Calculated properties

Within r²SCAN, Sc5AsO4 (Immm) is found to have a unit cell volume (Z = 2) of 259.7 Å³ and a volume per atom of 12.99 Å³.
Within LDA, Ge₃Ga₂S₆ (R3m) is found to have a unit cell volume (hexagonal axes) of 616.4 Å³ and a number of atoms in the cell of 33.
NbMoCN (R3m) was studied in GGA-PBE, where its unit cell volume (hexagonal axes, 12 atoms) equals 130.6 Å³ and its volume per atom equals 10.88 Å³.
MnFe₃ (Pm3̄m) was studied in PET-OMat-S (machine-learned potential), where its unit cell volume (Z = 1) equals 44.22 Å³.
PbSi₂Ge₂ (Cm) was studied in r2SCAN+rVV10, where its unit cell volume equals 487.3 Å³ and its number of atoms in the cell equals 20.
Na₂SrMgBi₂ (P4̄m2) was studied in HSE, where its unit cell volume equals 208.6 Å³ and its number of atoms in the cell equals 6.
Within r2SCAN+rVV10, LiCuPdI₆ (R3) is found to have a unit cell volume (hexagonal axes, 27 atoms) of 835.6 Å³.
Within r2SCAN+rVV10, ZnV₂OTe₂ (I4̄m2) is found to have a unit cell volume of 245.8 Å³ and a number of formula units Z of 2.
Within r²SCAN, PaRuSb (Pnma) is found to have a unit cell volume (Z = 4) of 283.0 Å³.
Within rVV10, WMoP2Cl2 (P-6m2) is found to have a unit cell volume (6 atoms) of 111.0 Å³.
Nb₂Se (C2/m) was studied in r²SCAN, where its unit cell volume (24 atoms) equals 450.5 Å³.
Within r2SCAN+rVV10, ZrSnN₂Cl₂ (Pmm2) is found to have a unit cell volume (6 atoms) of 116.7 Å³.
hexagonal CuFeO₂ was studied in r²SCAN, where its unit cell volume equals 90.56 Å³ and its number of atoms in the cell equals 8.
Sr₂(AsO₄)Cl (Pbcm) was studied in r²SCAN, where its unit cell volume equals 565.1 Å³ and its number of atoms in the cell equals 32.
Within Stillinger-Weber (force field), ordered Cd₀.₅Zn₀.₅Te (P3m1) is found to have a unit cell volume (4 atoms) of 124.1 Å³.
Zn₂TeSe (Cm) was studied in MACE-MPA-0 (machine-learned potential), where its unit cell volume equals 495.6 Å³, its number of formula units Z equals 4 and its volume per atom equals 30.98 Å³.
Within r²SCAN, AgCuAl₂Se₄ (I4̄2m) is found to have a unit cell volume (16 atoms) of 368.6 Å³.
Ge2Sb2Se5 (Cm) was studied in PET-OMat-S (machine-learned potential), where its unit cell volume equals 490.4 Å³ and its number of formula units Z equals 2.
Within r²SCAN, NaLiMg2Zn2Al2Te8 (P-4) is found to have a unit cell volume of 505.0 Å³ and a number of formula units Z of 1.
Within GGA-PBE, wurtzite CdSe (P6₃mc) is found to have a unit cell volume (Z = 2) of 119.1 Å³ and a volume per atom of 29.78 Å³.
Within MACE-MPA-0 (machine-learned potential), Ti₂TaVO₈ (Imm2) is found to have a unit cell volume (24 atoms) of 267.5 Å³ and a volume per atom of 11.15 Å³.
RbZnSb (P6₃/mmc) was studied in r²SCAN, where its unit cell volume (6 atoms) equals 201.9 Å³ and its volume per atom equals 33.66 Å³.
SrFeNO₂ (P4/mmm) was studied in GGA-PBE, where its unit cell volume equals 57.38 Å³ and its number of formula units Z equals 1.
Within CHGNet 0.3.0 (machine-learned potential), HgMg₃Te₄ (Amm2) is found to have a unit cell volume of 558.4 Å³ and a number of formula units Z of 2.
Within HSE, CdAl₄Sb₄S (R3m) is found to have a unit cell volume (hexagonal axes, Z = 3) of 859.2 Å³.
SrZn₁₅S₁₆ (Pmn2₁) was studied in r2SCANh, where its unit cell volume equals 1302 Å³ and its number of formula units Z equals 2.
ordered PbZr₀.₅Ti₀.₅O₃ (P4/mmm) was studied in GGA-PBEsol, where its unit cell volume (10 atoms) equals 131.4 Å³.
Within PET-MAD-S 1.6 (machine-learned potential), AlBSb2 (R3m) is found to have a unit cell volume (hexagonal axes, 12 atoms) of 283.3 Å³.
NaC (Immm) was studied in PET-OMat-S (machine-learned potential), where its unit cell volume equals 144.9 Å³ and its number of formula units Z equals 4.
Within PET-MAD-S 1.6 (machine-learned potential), La₂TiN₂S₂ (P6̄m2) is found to have a unit cell volume of 133.6 Å³ and a number of formula units Z of 1.
Within r²SCAN, Y₄Rh (Pm) is found to have a unit cell volume of 435.3 Å³, a number of atoms in the cell of 15 and a volume per atom of 29.02 Å³.
AlBNSb (P6̄m2) was studied in PET-MAD-S 1.6+D3(BJ) (machine-learned potential), where its unit cell volume equals 67.79 Å³ and its number of atoms in the cell equals 4.